{"formula": "monoclinic CaSi2O5", "xc": "r²SCAN", "isochoric heat capacity (50 K) [J/(mol K)]": 7.2, "isochoric heat capacity (100 K) [J/(mol K)]": 33.6, "isochoric heat capacity (200 K) [J/(mol K)]": 89.6, "isochoric heat capacity (298 K) [J/(mol K)]": 126.4, "isochoric heat capacity (600 K) [J/(mol K)]": 173.6, "isochoric heat capacity (1000 K) [J/(mol K)]": 188.8}
{"formula": "V2SSe3", "sg": "Pmn21", "case": "(001) plane strained biaxially by +3%, remaining dimensions unchanged", "xc": "PBEsol+DMFT", "electronic heat capacity coefficient γ [mJ/(mol K²)]": 39.924}
{"formula": "CaS3O10", "sg": "P21/c", "xc": "r²SCAN", "vibrational entropy (50 K) [J/(mol K)]": 27, "vibrational entropy (100 K) [J/(mol K)]": 80, "vibrational entropy (200 K) [J/(mol K)]": 176, "vibrational entropy (298 K) [J/(mol K)]": 256, "vibrational entropy (600 K) [J/(mol K)]": 437, "vibrational entropy (1000 K) [J/(mol K)]": 596}
{"formula": "NiPd2Cu2", "sg": "C2/m", "xc": "r²SCAN", "energy above hull [meV/atom]": 67, "cohesive energy [eV/atom]": 4.16, "states at Fermi level [per eV per atom]": 0.57, "unenhanced Sommerfeld coefficient [mJ/(mol K²)]": 6.70, "density [g/cm³]": 10.34}
{"formula": "TiTa4Mo", "sg": "C2/m", "xc": "r²SCAN", "energy above hull [meV/atom]": 44, "cohesive energy [eV/atom]": 7.06, "states at Fermi level [per eV per atom]": 1.19, "unenhanced Sommerfeld coefficient [mJ/(mol K²)]": 16.80, "density [g/cm³]": 13.79, "formation energy with spin-orbit coupling [eV/atom]": -0.049}
{"formula": "Ca5Pt3", "sg": "I4/mcm", "xc": "r²SCAN", "energy above hull [meV/atom]": 7, "cohesive energy [eV/atom]": 4.30, "states at Fermi level [per eV per atom]": 0.40, "unenhanced Sommerfeld coefficient [mJ/(mol K²)]": 7.52, "density [g/cm³]": 6.46, "formation energy with spin-orbit coupling [eV/atom]": -0.827}
{"formula": "TaNbV4", "sg": "F-43m", "xc": "r²SCAN", "energy above hull [meV/atom]": 15, "cohesive energy [eV/atom]": 5.60, "states at Fermi level [per eV per atom]": 1.85, "unenhanced Sommerfeld coefficient [mJ/(mol K²)]": 26.16, "density [g/cm³]": 8.82, "formation energy with spin-orbit coupling [eV/atom]": -0.088}
{"formula": "BaRh2GeP", "sg": "Fmm2", "xc": "PBEsol+DMFT", "electronic heat capacity coefficient γ [mJ/(mol K²)]": 5.265}